Computed values

We ran r²SCAN on CdLiPS$_4$ (space group I$\bar{4}$) and found that its unit-cell volume (Z = 2) is 329.8 Å³.

We ran PET-OMAD-S (machine-learned potential) on ZrCd3 (space group I4/mmm) and found that its unit cell volume is 327.1 Å³ and its number of atoms in the cell is 16.

We ran r2SCAN+rVV10 on B$_2$O$_5$Si (space group I4$_1$/a) and found that its unit cell volume is 772.5 Å³, its number of atoms in the cell is 64 and its volume per atom is 12.07 Å³.

When TaNb5S6 (space group P-31m) is calculated with PET-OMat-S (machine-learned potential), the cell volume (Z = 1) is 187.6 Å³.

When Au$_3$Cu$_4$InSn$_4$ (space group I$\bar{4}$2m) is calculated with GGA-PBEsol, the conventional cell volume is 459.6 Å³ and the number of atoms in the cell is 24.

We ran r²SCAN on AlNaSe$_2$ (space group I4/mcm) and found that its unit-cell volume is 369.7 Å³, its number of atoms in the cell is 16 and its volume per atom is 23.10 Å³.

We ran r2SCAN+D4 on SmPd2Al3 (space group P6/mmm) and found that its cell volume (Z = 1) is 105.8 Å³ and its volume per atom is 17.64 Å³.

We ran GGA-PBE on GaPd (space group Pm$\bar{3}$m) and found that its volume of the conventional unit cell (2 atoms) is 30.22 Å³.

When AgAuMgY (space group I4/mmm) is calculated with optB88-vdW, the volume of the conventional unit cell (Z = 4) is 332.6 Å³.

When InSbSe2 (space group P4/mmm) is calculated with r²SCAN, the volume of the unit cell is 103.9 Å³ and the number of atoms in the cell is 4.

When BaLaIn2 (space group P4/mmm) is calculated with r²SCAN, the unit cell volume (4 atoms) is 138.9 Å³ and the volume per atom is 34.74 Å³.

When InBS3 (space group P-1) is calculated with r²SCAN, the unit cell volume is 200.0 Å³ and the number of formula units Z is 2.

We ran HSEsol on vacancy-ordered double perovskite cesium tellurium bromide and found that its volume of the unit cell is 1293 Å³, its number of atoms in the cell is 36 and its volume per atom is 35.93 Å³.

When CaCuFe$_2$O$_5$ (space group Cmcm) is calculated with r²SCAN, the cell volume V (36 atoms) is 377.3 Å³.

When OTa$_6$ (space group C2/m) is calculated with BEEF-vdW, the conventional cell volume is 232.2 Å³ and the number of formula units Z is 2.

When B$_2$C$_8$Hf$_4$Nb$_5$ (space group R$\bar{3}$m) is calculated with r²SCAN, the unit cell volume (hexagonal axes) is 649.2 Å³ and the number of formula units Z is 3.